Simulation summary

tetragonal IrO2(100)/tetragonal Sn(100) | r2SCAN+rVV10 | work of separation: 2.28 J/m² | shortest distance across: 2.07 Å | contact potential: 2.08 eV
hexagonal TiSe(10-10)/monoclinic ZrO2(11-1) | r2SCAN+rVV10 (remark: this method failed a lab check: work of separation) | work of separation: 1.11 J/m²
Pnma Zr3N4(100) on P-31m CdAs2O6(10-10) | r2SCAN+rVV10 | work of separation: 1.68 J/m² | shortest distance across: 1.78 Å | interface dipole: -2.08 eV
cubic MgO(100)/cubic Mg2Si(110) | r2SCAN+rVV10 | work of separation: 0.505 J/m² | shortest distance across: 2.08 Å | interface dipole: -1.32 eV
orthorhombic FeSe2(101)/tetragonal CaHI(001) | r2SCAN+rVV10 | work of separation: 0.36 J/m² | shortest distance across: 3.48 Å | interface dipole: 0.35 eV
rhombohedral SnSb2Te4(0001)/orthorhombic Bi2Al4O9(010) | r2SCAN+rVV10 | work of separation: 0.17 J/m² | shortest distance across: 3.43 Å | interface dipole: 0.10 eV
orthorhombic Ag2GeO3(001)/orthorhombic Si2CN4(100) | r2SCAN+rVV10 | work of separation: 1.82 J/m² | shortest distance across: 1.62 Å | interface dipole: -1.21 eV
monoclinic YTaO4(001)/monoclinic TaON(100), fit 2 | r2SCAN+rVV10 | work of separation: 2.41 J/m² | shortest distance across: 2.13 Å | interface dipole: -1.17 eV